DFT results

MnTi3V2P6O24 in R3 by DFT-HSE06 -> electronic permittivity 3.50, refractive index 1.87, birefringence 0.140, reflectance below the gap 0.092, electronic polarisability 48.0 Å³ per formula unit
Pt2P3N in P21, -3% uniaxial strain along [010] by DFT-PBEsol -> lowest optical phonon at the zone centre (negative if imaginary) 115.8 cm⁻¹
CdSiN2 in Pna21, (010) surface, 10.0 Å film by DFT (LDA) -> surface energy 2.12 J/m²
Dion–Jacobson layered perovskite Nb4Ca2NaRbO13 by DFT-r2SCAN -> energy above hull 41 meV/atom, cohesive energy 6.21 eV/atom, density 4.38 g/cm³